When rhombohedral manganese palladium telluride (MnPdTe2) (R3m) is calculated with r²SCAN+rVV10, the average Bader volume of Mn is 13.5 Å3, the average Bader volume of Pd is 21.2 Å3 and the average Bader volume of Te is 33.9 Å3.
When tetragonal Rb2HfBr5F (I4mm) is calculated with r²SCAN+rVV10, the average Bader volume of Rb is 29.7 Å3, the average Bader volume of Hf is 11.8 Å3, the average Bader volume of Br is 38.4 Å3 and the average Bader volume of F is 20.9 Å3.
We ran DFT (r2SCAN) on AlBO3 (Pnma) and found that its average Bader volume of Al is 3.3 Å3, its average Bader volume of B is 1.3 Å3 and its average Bader volume of O is 12.1 Å3.
When hexagonal calcium yttrium nickel carbide (CaYNi8C2) (P6/mmm) is calculated with DFT (r2SCAN), the average Bader volume of Ca is 11.3 Å3, the average Bader volume of Y is 14.8 Å3, the average Bader volume of Ni is 12.5 Å3 and the average Bader volume of C is 8.4 Å3.